First-principles data

NaLiAgP (F-43m, cubic) was studied in PBEsol, where its polycrystalline shear modulus in the Voigt-Reuss-Hill approximation equals 21.26 GPa, its Young's modulus (Voigt–Reuss–Hill average) equals 56.72 GPa, its elastic stiffness constant C11 equals 76.76 GPa, its elastic stiffness constant C12 equals 47.11 GPa, its elastic stiffness constant C44 equals 27.07 GPa and its ν_VRH equals 0.334.

CuHg2GaTe2S2 (P1) was studied in PET-OMat-S (machine-learned potential), where its polycrystalline shear modulus in the Voigt-Reuss-Hill approximation equals 19.56 GPa, its Young's modulus (Voigt–Reuss–Hill average) equals 51.52 GPa, its highest phonon frequency at q = 0 for the cell used in the calculation equals 296.9 cm⁻¹, its formation energy referenced to the I-4 phases of CuHg2GaTe4 and CuHg2GaS4 equals 19.86 meV atom⁻¹, its ν_VRH equals 0.317 and its longitudinal sound speed in the polycrystalline material equals 3.341 km s⁻¹.

Within SevenNet-0+D3(BJ) (machine-learned potential), CaAgSeBr (R-3m, rhombohedral) is found to have a polycrystalline shear modulus in the Voigt-Reuss-Hill approximation of 12.89 GPa, a Young's modulus (Voigt–Reuss–Hill average) of 33.86 GPa, an elastic stiffness constant C11 of 56.28 GPa, an elastic stiffness constant C12 of 28.97 GPa, an elastic stiffness constant C13 of 21.59 GPa and an elastic stiffness constant C33 of 31.93 GPa.

Within rigid-ion Morse (force field), Gd2Sn2O7 (C2/m) is found to have a polycrystalline shear modulus in the Voigt-Reuss-Hill approximation of 33.40 GPa, a Young's modulus (Voigt–Reuss–Hill average) of 89.37 GPa, a ν_VRH of 0.338, a longitudinal sound speed in the polycrystalline material of 4.740 km s⁻¹, a transverse wave speed c_T in a polycrystalline solid of 2.347 km s⁻¹ and an elastic Debye temperature θ_D of 307.9 K.